r2SCAN gives RuHg7Cs8H8F48 (P1) a volume of the conventional unit cell of 1189 Å³ and a number of atoms in the cell of 72.

PBEsol predicts that Sn8AuNi (C222) has a volume of the conventional unit cell of 498.1 Å³ and a number of atoms in the cell of 20.

r2SCAN gives TaEuBa2O6 (R-3) a volume of the conventional unit cell (hexagonal axes) of 463.8 Å³ and a number of formula units Z of 3.

r2SCAN predicts that Rb3SbF6 (R3) has a volume of the conventional unit cell (hexagonal axes) of 613.2 Å³ and a number of atoms in the cell of 30.

PBEsol gives Al4Ag2PtCo (P4mm) a volume of the conventional unit cell (8 atoms) of 115.0 Å³.

r2SCAN gives Ta2AcCsO7 (P4/mmm) a volume of the conventional unit cell of 176.6 Å³, a number of atoms in the cell of 11 and a volume per atom of 16.05 Å³.

r2SCAN gives Ga2In2N3As (P3m1) a volume of the conventional unit cell (Z = 1) of 129.0 Å³.

LDA gives GaAuTe2 (I-42d) a volume of the conventional unit cell of 466.9 Å³ and a number of formula units Z of 4.

PBEsol predicts that Nb2TaAsP2 (Cm) has a volume of the conventional unit cell (24 atoms) of 385.0 Å³ and a volume per atom of 16.04 Å³.

r2SCAN predicts that KLi2AsBr6 (R-3) has a volume of the conventional unit cell (hexagonal axes, Z = 3) of 929.1 Å³ and a volume per atom of 30.97 Å³.

GFN1-xTB (tight binding) predicts that Al5NP4 (R3m) has a volume of the conventional unit cell (hexagonal axes) of 594.4 Å³ and a number of atoms in the cell of 30.

r2SCAN+U gives CrNa3O4 (Pmn2_1) a volume of the conventional unit cell of 233.4 Å³, a number of formula units Z of 2 and a volume per atom of 14.59 Å³.

r2SCAN gives KCo2P2 (I4/mmm) a volume of the conventional unit cell of 175.0 Å³ and a number of formula units Z of 2.

PBE+D3(BJ) gives Ga3InSe4 (P3m1) a volume of the conventional unit cell of 204.8 Å³ and a number of formula units Z of 1.

PBEsol predicts that CdHgO2 (P3m1) has a volume of the conventional unit cell of 135.0 Å³ and a number of formula units Z of 2.

r2SCAN gives Cu3AsO4 (I-42m) a volume of the conventional unit cell (16 atoms) of 191.5 Å³.

r2SCAN predicts that Rb2WO4 (I4/mmm) has a volume of the conventional unit cell of 223.6 Å³ and a number of atoms in the cell of 14.

SevenNet-l3i5 (machine-learned potential) predicts that L12 titanium trialuminide (Pm-3m) has a volume of the conventional unit cell (4 atoms) of 62.92 Å³.

r2SCAN gives In6AgPdNi4 (P2/m) a volume of the conventional unit cell of 222.7 Å³ and a number of formula units Z of 1.

r2SCAN+U gives Fe2CuF6 (P-1) a volume of the conventional unit cell of 106.1 Å³, a number of formula units Z of 1 and a volume per atom of 11.79 Å³.

r2SCAN predicts that Mo2CrN3 (P-3m1) has a volume of the conventional unit cell (12 atoms) of 112.7 Å³ and a volume per atom of 9.393 Å³.

PET-OMAD-S+D3(BJ) (machine-learned potential) predicts that In4AgCuAu2Te8 (Amm2) has a volume of the conventional unit cell of 987.4 Å³ and a number of atoms in the cell of 32.

r2SCAN predicts that cubic strontium stannate has a volume of the conventional unit cell of 67.09 Å³ and a number of formula units Z of 1.

PET-MAD-S 1.6 (machine-learned potential) predicts that GaIn2AsSb2 (Imm2) has a volume of the conventional unit cell (Z = 2) of 297.7 Å³.